Computed values

1. CoPO4 (Pna21, no. 33): r2SCAN+U isochoric heat capacity (50 K) 22.8 J/(mol K), isochoric heat capacity (100 K) 44.4 J/(mol K), isochoric heat capacity (200 K) 76.8 J/(mol K), isochoric heat capacity (298 K) 98.4 J/(mol K), isochoric heat capacity (600 K) 129.6 J/(mol K), isochoric heat capacity (1000 K) 141.6 J/(mol K)
2. angelellite (Fe4O3(AsO4)2): r2SCAN+U isochoric heat capacity (50 K) 36 J/(mol K), isochoric heat capacity (100 K) 119 J/(mol K), isochoric heat capacity (200 K) 243 J/(mol K), isochoric heat capacity (298 K) 311 J/(mol K), isochoric heat capacity (600 K) 386 J/(mol K), isochoric heat capacity (1000 K) 410 J/(mol K)
3. V2SiO5 (Fddd, no. 70): r2SCAN+U isochoric heat capacity (50 K) 12.0 J/(mol K), isochoric heat capacity (100 K) 44.8 J/(mol K), isochoric heat capacity (200 K) 103.2 J/(mol K), isochoric heat capacity (298 K) 136.0 J/(mol K), isochoric heat capacity (600 K) 176.8 J/(mol K), isochoric heat capacity (1000 K) 190.4 J/(mol K)
4. Ba4OF6 (P63mc, no. 186): DFT (r2SCAN) isochoric heat capacity (50 K) 89 J/(mol K), isochoric heat capacity (100 K) 173 J/(mol K), isochoric heat capacity (200 K) 236 J/(mol K), isochoric heat capacity (298 K) 255 J/(mol K), isochoric heat capacity (600 K) 270 J/(mol K), isochoric heat capacity (1000 K) 273 J/(mol K)